RbTe$_{2}$O$_{6}$ (Fd-3m); r2SCAN+rVV10; cell volume V: 1116 Å³; number of atoms in the cell: 72; volume per atom: 15.50 Å³
Rh$_{4}$Co$_{4}$Hg$_{4}$Al$_{3}$Ga (P-43m); PET-OMat-S (machine-learned potential); cell volume V: 237.5 Å³; number of formula units Z: 1
Ag2ZrO4 (I41/a); r²SCAN; unit cell volume (Z = 4): 332.1 Å³
A15 V3Pb (Pm-3n); DFT-LDA; volume of the conventional unit cell: 117.7 Å³; number of atoms in the cell: 8
NaAg$_{2}$Cl$_{3}$ (Immm); GAM; unit cell volume: 311.1 Å³; number of atoms in the cell: 12
černýite (copper cadmium tin sulfide); MS-PBEl; volume of the conventional unit cell: 345.7 Å³; number of atoms in the cell: 16
Cd2BiSbAs2O10 (P1); r²SCAN; conventional cell volume: 230.4 Å³; number of atoms in the cell: 16
Sr$_{2}$SBr$_{2}$ (R-3m); optB86b-vdW; conventional cell volume (hexagonal axes, 15 atoms): 484.7 Å³
carbon dioxide (P4$_{2}$/mnm); DFT-LDA; conventional cell volume: 74.05 Å³; number of atoms in the cell: 6; volume per atom: 12.34 Å³
Cs$_{2}$SrMnI$_{6}$ (Fm-3m); r2SCAN+rVV10; cell volume V: 1773 Å³; number of formula units Z: 4
In$_{2}$Sb$_{2}$Al$_{3}$As$_{7}$ (R3m); r²SCAN; cell volume (hexagonal axes, Z = 3): 1156 Å³
AlB2-type YB2 (P6/mmm); MACE-MPA-0 (machine-learned potential); unit cell volume (3 atoms): 35.85 Å³
Mg$_{6}$AlSn (Amm2); HSE; cell volume: 351.3 Å³; number of formula units Z: 2
Fe$_{7}$Co (Fm-3m); HSE; unit cell volume (Z = 4): 404.5 Å³
HfZr$_{2}$Ti$_{3}$N$_{6}$ (Cm); r²SCAN; volume of the conventional unit cell: 258.1 Å³; number of atoms in the cell: 24
alpha-tin monoxide; HSE06+D3; conventional cell volume: 65.72 Å³; number of formula units Z: 2
YAgSTe (P2$_{1}$); r²SCAN; unit cell volume (Z = 2): 205.9 Å³; volume per atom: 25.73 Å³
Bi3Mo2AsO12 (P1); r²SCAN; cell volume V: 252.4 Å³; number of formula units Z: 1
SrZrTeO$_{6}$ (P312); PET-OMat-S (machine-learned potential); unit cell volume (9 atoms): 138.1 Å³; volume per atom: 15.34 Å³
Sc$_{4}$MgRh$_{3}$ (P4/mmm); r²SCAN; unit cell volume (Z = 1): 141.6 Å³; volume per atom: 17.70 Å³
K2SrSnCl6 (P4/mmm); GGA-PBE; cell volume (10 atoms): 357.0 Å³
RuNiSi$_{4}$ (P4/mmm); PET-OMat-S (machine-learned potential); conventional cell volume (Z = 1): 85.73 Å³
CsScTe$_{2}$ (P6$_{3}$/mmc); DFT-LDA; volume of the conventional unit cell (Z = 2): 265.8 Å³
CdZn$_{4}$Se$_{5}$ (I-4m2); Stillinger-Weber (force field); unit cell volume: 474.1 Å³; number of atoms in the cell: 20; volume per atom: 23.70 Å³